Computed values

formula; space group; functional; DOS at the Fermi level [per eV per atom]
CrNiP; Pnma, no. 62; r²SCAN; 0.15
Nd3Ni6Ga2; Im-3m; r²SCAN; 0.73
S8Sb3Te2; C2/m, no. 12; r2SCAN+rVV10; 0.16
Cr2Pd9Pt; P4/mmm, no. 123; r²SCAN; 1.43
Fe3IrSc2; P6_3/mmc, no. 194; r²SCAN; 0.55
Au3RuY4; P4/mmm, no. 123; r²SCAN; 0.59
AuNb2Ta3; P4/mmm, no. 123; r²SCAN; 0.83
AgCs3F7; P4/mbm, no. 127; r²SCAN; 0.49
CoIr4Rh5; P4/mmm, no. 123; r²SCAN; 1.07
CaAu4In5; C2/m; r²SCAN; 0.36
La2VPt3Si4; P-4m2; r²SCAN; 0.22
AlAu2Ca; R-3m, no. 166; r²SCAN; 0.43
AgGe2In3Y3; P-62m, no. 189; r²SCAN; 0.43
RhSi3Ti3; Cmcm, no. 63; r²SCAN; 0.45
B2Co5Sc2Zn; P4/mbm, no. 127; r²SCAN; 0.31
CaLa4S5; I4/m, no. 87; r2SCAN+rVV10; 0.44
Al2InLa2; P4/mbm, no. 127; r²SCAN; 0.93
m-tantalum trisulfide; -; r2SCAN+rVV10; 0.099
Ag3Cl2F6Pt; C2/m, no. 12; r²SCAN; 0.48
CuPd3Sn4Sr2; P-4m2, no. 115; r²SCAN; 0.44
CaCoGe2; Cmcm, no. 63; r²SCAN; 0.49
Ag2Al8Cu3; Cmmm, no. 65; r²SCAN; 0.22
La3RhGa; C2/m; r²SCAN; 0.75
Hf2Rh3Zr; P4/mmm, no. 123; r²SCAN; 0.81